Computed values

Within r2SCAN meta-GGA, the (100) face of Bi2Ca2O5 (#2) (terminated by Bi over O) is found to have a computed gap at face of 3.09 eV.
The (110) face of Ca2V2O9 (#15) (terminated by 2 O over CaO2) was studied in r2SCAN meta-GGA, where its computed gap at face equals 2.15 eV.
Within r2SCAN meta-GGA, the (010) surface of BaRh2(P2O7)2 (P-1) (ending in half a plane of Ba over O) is found to have a computed gap at face of 1.04 eV.
The (110) face of zirconium tetrachloride (#13) (terminated by Cl over Cl) was studied in r2SCAN+rVV10, where its computed gap at face equals 3.92 eV.
The (001) face of beta-chromium(III) phosphate (#63) (terminated by half a plane of Cr over O) was studied in r2SCAN+U, where its computed gap at face equals 1.49 eV.
Within r2SCAN+U, the (010) face of nickel ultraphosphate (#14) (terminated by O over O and O) is found to have a computed gap at face of 3.10 eV.
Within r2SCAN meta-GGA, the (100) surface of BaLaCuS3 (Pnma) (ending in Ba over S, LaS, Cu and S) is found to have a computed gap at face of 1.31 eV.
The (010) face of CuNi2P2O8 (#14) (terminated by O (out of PO2) over PO (out of PO2), Ni, O, O, Cu, O, O, Ni and PO2) was studied in r2SCAN+U, where its computed gap at face equals 0.73 eV.
Within r2SCAN meta-GGA, the (100) surface of Ba(OH)Br (Pnma) (ending in Br over O) is found to have a computed gap at face of 4.50 eV.
Within r2SCAN+rVV10, the (010) surface of BeBr2 (Ibam) (ending in Br over Be) is found to have a computed gap at face of 5.84 eV.
Within r2SCAN+U, the (011) face of nickel oxalate (#14) (terminated by O over O and C) is found to have a computed gap at face of 2.57 eV.
Within r2SCAN+rVV10, the (0001) face of alpha-magnesium antimonide (terminated by Mg over Sb) is found to have a computed gap at face of 0.56 eV.